First-principles data

DFT-r2SCAN gives CaTi$_4$O$_9$ (P4/n) (at 600 K) a size of cubic forces relative to harmonic forces in per cent for classical thermal motion of 21, a percent of heat-carrying phonon scattering due to four-phonon processes of 11 and a percentage of lattice thermal conductivity from wave-like tunnelling of 27. DFT-r2SCAN predicts that alpha-Fe$_6$Ga$_5$ (at 300 K) has a size of cubic forces relative to harmonic forces in per cent for classical thermal motion of 17, a percent of heat-carrying phonon scattering due to four-phonon processes of 7 and a percentage of lattice thermal conductivity from wave-like tunnelling of 22. DFT-r2SCAN gives wurtzite gallium mononitride (at 300 K) a size of cubic forces relative to harmonic forces in per cent for classical thermal motion of 14, a percent of heat-carrying phonon scattering due to four-phonon processes of 6 and a percentage of lattice thermal conductivity from wave-like tunnelling of 0.00. r²SCAN+U+rVV10 gives saltonseaite (K$_3$NaMnCl$_6$) (at 300 K) a size of cubic forces relative to harmonic forces in per cent for classical thermal motion of 27, a percent of heat-carrying phonon scattering due to four-phonon processes of 11 and a percentage of lattice thermal conductivity from wave-like tunnelling of 34. r²SCAN+rVV10 predicts that K2Pd2USe4 (C2/m) (at T = 300 K) has a size of cubic forces relative to harmonic forces in per cent for classical thermal motion of 25, a percent of heat-carrying phonon scattering due to four-phonon processes of 10 and a percentage of lattice thermal conductivity from wave-like tunnelling of 9. DFT-r2SCAN gives MgAs4 (P41212) (at 600 K) a size of cubic forces relative to harmonic forces in per cent for classical thermal motion of 23, a percent of heat-carrying phonon scattering due to four-phonon processes of 12 and a percentage of lattice thermal conductivity from wave-like tunnelling of 14. DFT-r2SCAN predicts that CaLaNS (R3m) (at 300 K) has a size of cubic forces relative to harmonic forces in per cent for classical thermal motion of 15, a percent of heat-carrying phonon scattering due to four-phonon processes of 9 and a percentage of lattice thermal conductivity from wave-like tunnelling of 3. r²SCAN+U gives CrMoF6 (R-3) (at 600 K) a size of cubic forces relative to harmonic forces in per cent for classical thermal motion of 25, a percent of heat-carrying phonon scattering due to four-phonon processes of 16 and a percentage of lattice thermal conductivity from wave-like tunnelling of 9. r²SCAN+rVV10 gives CdGaSbTe (R3m) (at 600 K) a size of cubic forces relative to harmonic forces in per cent for classical thermal motion of 28, a percent of heat-carrying phonon scattering due to four-phonon processes of 33 and a percentage of lattice thermal conductivity from wave-like tunnelling of 3. DFT-r2SCAN gives columbite-type magnesium metaniobate (at 300 K) a size of cubic forces relative to harmonic forces in per cent for classical thermal motion of 14, a percent of heat-carrying phonon scattering due to four-phonon processes of 3 and a percentage of lattice thermal conductivity from wave-like tunnelling of 10. DFT-r2SCAN predicts that K3Tb(PO4)2 (P21/m) (at 300 K) has a size of cubic forces relative to harmonic forces in per cent for classical thermal motion of 14. DFT-r2SCAN predicts that barium metaphosphate (P2$_1$2$_1$2$_1$) (at 600 K) has a size of cubic forces relative to harmonic forces in per cent for classical thermal motion of 19, a percent of heat-carrying phonon scattering due to four-phonon processes of 23 and a percentage of lattice thermal conductivity from wave-like tunnelling of 34. DFT-r2SCAN gives AgCo$_5$S$_8$ (F$\bar{4}$3m) (at 600 K) a size of cubic forces relative to harmonic forces in per cent for classical thermal motion of 22, a percent of heat-carrying phonon scattering due to four-phonon processes of 9 and a percentage of lattice thermal conductivity from wave-like tunnelling of 3. DFT-r2SCAN predicts that Eu$_2$FeH$_6$ (Fm$\bar{3}$m) (at 300 K) has a size of cubic forces relative to harmonic forces in per cent for classical thermal motion of 20, a percent of heat-carrying phonon scattering due to four-phonon processes of 7 and a percentage of lattice thermal conductivity from wave-like tunnelling of 1. DFT-r2SCAN gives Li2Ba2US5 (C2/m) (at T = 300 K) a size of cubic forces relative to harmonic forces in per cent for classical thermal motion of 20, a percent of heat-carrying phonon scattering due to four-phonon processes of 6 and a percentage of lattice thermal conductivity from wave-like tunnelling of 4. r²SCAN+U+rVV10 predicts that NiCo$_5$O$_{12}$ (P$\bar{1}$) (at 300 K) has a size of cubic forces relative to harmonic forces in per cent for classical thermal motion of 12 and a percent of heat-carrying phonon scattering due to four-phonon processes of 5.